{"formula": "CaO6Sr2W", "sg": "P21/c, no. 14", "case": "vacant O site, reduced coordinates (0.27, 0.73, 0.45), position 4e", "xc": "r2SCAN with HSE06 band edges", "remark": "further charges may be stable", "emission width at 300 K (hole capture at charge +1) [eV]": 0.69}
{"formula": "C2CaCoO6", "sg": "R-3, no. 148", "xc": "r2SCAN+U", "mean phonon frequency (Ca) [cm-1]": 212, "mean phonon frequency (Co) [cm-1]": 200, "mean phonon frequency (C) [cm-1]": 1012, "mean phonon frequency (O) [cm-1]": 520}
{"formula": "Ag2CdO4", "sg": "I41/amd", "xc": "r2SCAN + SOC", "remark": "The undoped crystal's own electrons and holes change the coefficient by 10 μV/K or more up to 10¹⁸ per cm³ at 600 K and up to 10²⁰ at 900 K, and the second set's often at heavier doping and lower temperature too. Those values, of which some even have their sign reversed, hang on the gap, and on giving electrons and holes the same relaxation time. r2SCAN usually makes a gap too narrow. HSE06 gives these bands a gap of 1.99 eV", "undoped Seebeck coefficient (a, 600 K) [μV/K]": -517, "undoped Seebeck coefficient (a, 900 K) [μV/K]": -385, "undoped Seebeck coefficient (c, 600 K) [μV/K]": 707, "undoped Seebeck coefficient (c, 900 K) [μV/K]": 571}
{"formula": "ordered Ca2NCl0.5I0.5(11-20) surface", "sg": "R-3m, no. 166", "case": "t_film = 3.7 Å", "xc": "r²SCAN", "surface energy [J/m2]": 0.57}
{"formula": "orthorhombic O12P2WZr2", "case": "vacant W site", "xc": "HSE06", "transition level above valence band (-1/-2) [eV]": 3.64, "transition level below conduction band (-1/-2) [eV]": 1.64, "transition level above valence band (-2/-4) [eV]": 4.38, "transition level below conduction band (-2/-4) [eV]": 0.90}
{"formula": "EuMo2O8Tl", "sg": "P4/nnc, no. 126", "xc": "r²SCAN", "mean Bader charge (Tl) [e]": 0.84, "mean Bader charge (Eu) [e]": 2.23, "mean Bader charge (Mo) [e]": 2.73, "mean Bader charge (O) [e]": -1.07}
{"formula": "AsNiP", "sg": "P21/c, no. 14", "xc": "r²SCAN", "absorption of a small sphere in water (400 to 700 nm) [μm²/μm³]": 8.3, "absorption of a small sphere in water (700 to 1350 nm) [μm²/μm³]": 2.6}
{"formula": "Pm-3m YZn(110) on I-42d CuBSe2(110)", "xc": "r2SCAN+rVV10", "shortest distance across [Å]": 2.12, "interface dipole [eV]": -0.624}
{"formula": "AlIPo", "sg": "P21/c, no. 14", "xc": "r2SCAN+rVV10", "formation energy [eV/atom]": -0.51}
{"formula": "KNiO8S2", "sg": "P-3, no. 147", "xc": "r2SCAN+U", "mean spins with what they induce (Ni) [μB]": 1}
{"formula": "NaP2Pd4", "sg": "Cmmm, no. 65", "xc": "r²SCAN", "field gradient Vzz (Na) [×10²¹ V/m²]": -0.79, "field gradient's asymmetry (Na)": 0.22, "quadrupole coupling size (Na) [MHz]": 1.98, "highest NQR line (Na) [MHz]": 0.995, "field gradient Vzz (P) [×10²¹ V/m²]": 3.82, "field gradient's asymmetry (P)": 0.17}
{"formula": "Ag3Ni12Sn", "sg": "P4/mmm, no. 123", "xc": "TM", "remark": "doubtful: it includes the strain energy of another functional's geometry", "formation energy [eV/atom]": 0.12}